DFT results

| Formula | Space group | Theory | Result |
|---|---|---|---|
| SnTeS | P4$_2$mc | r²SCAN+D3(BJ) | unit-cell volume 185.8 Å³; number of formula units Z 2 |
| Ta3VS10 | Pm | r²SCAN+D3(BJ)+SOC | conventional cell volume 376.2 Å³; number of formula units Z 1; volume per atom 26.87 Å³ |
| YSc$_2$ZrN$_4$ | R3m | DFT-r2SCAN | conventional cell volume (hexagonal axes, Z = 3) 295.2 Å³ |
| Zr$_3$TaC$_2$N$_2$ | R-3m | DFT-r2SCAN | cell volume (hexagonal axes, Z = 3) 289.0 Å³; volume per atom 12.04 Å³ |
| defect chalcopyrite ZnGa$_2$Se$_4$ | - | MACE-MPA-0 (machine-learned potential) | unit cell volume 355.0 Å³; number of formula units Z 2 |
| CsInNb$_2$O$_7$ | P4/mmm | DFT-r2SCAN | unit cell volume (11 atoms) 167.8 Å³ |
| Mn$_3$Sn | Cmcm | DFT-r2SCAN | unit cell volume (16 atoms) 265.8 Å³ |
| Zr$_4$ZnSiC$_2$ | P-6m2 | SevenNet-0 (machine-learned potential) | unit-cell volume 134.8 Å³; number of atoms in the cell 8 |
| RuPd2NiGe2 | P-4m2 | DFT-PBEsol | cell volume (Z = 1) 84.97 Å³ |
| Ru$_2$ClBr$_5$ | Amm2 | PBE+D3(BJ) | unit cell volume 406.2 Å³; number of formula units Z 2 |
| rock salt YS | - | PET-OMat-S (machine-learned potential) | unit cell volume 168.8 Å³; number of atoms in the cell 8 |
| Rh2Sn3Pb | Fmm2 | DFT-PBEsol | unit-cell volume 477.9 Å³; number of formula units Z 4 |
| Ti$_6$Nb$_3$Ni$_2$Pd | Cmmm | HSEsol | volume of the unit cell (24 atoms) 366.2 Å³; volume per atom 15.26 Å³ |
| SrCu2GaSn | Imm2 | PET-MAD-S 1.6 (machine-learned potential) | cell volume V (10 atoms) 203.2 Å³ |
| AuCuAl4 | Cccm | EAM (force field) | unit cell volume (Z = 4) 414.2 Å³ |
| SnGeSi4 | Cm | DFT-r2SCAN | conventional cell volume 271.7 Å³; number of atoms in the cell 12; volume per atom 22.64 Å³ |
| Cs$_2$KRbAg$_2$Sb$_2$ | Pm | r²SCANh | unit-cell volume 316.6 Å³; number of formula units Z 1; volume per atom 39.57 Å³ |
| Y$_3$ScSi$_3$ | Pnma | DFT-r2SCAN | cell volume V 1247 Å³; number of formula units Z 8 |
| Nb3Sn2 | P4/mbm | PET-OMat-S (machine-learned potential) | volume of the conventional unit cell (10 atoms) 201.9 Å³ |
| In$_2$SnTa$_2$O$_6$ | C2/m | r²SCAN+rVV10 | cell volume (Z = 2) 357.7 Å³ |
| Ca3CuN2O | P4/mmm | MACE-MPA-0 (machine-learned potential) | unit cell volume (Z = 1) 106.5 Å³ |
| Sr2Hf3S8 | C2/m | MACE-MPA-0 (machine-learned potential) | volume of the conventional unit cell 670.0 Å³; number of atoms in the cell 26 |
| ordered Mg$_{0.5}$Zn$_{0.5}$O | P-4m2 | PET-OMAD-S (machine-learned potential) | unit-cell volume (4 atoms) 47.46 Å³; volume per atom 11.87 Å³ |
| SrNbB$_4$ | P6/mmm | DFT-PBEsol | volume of the conventional unit cell (6 atoms) 65.81 Å³ |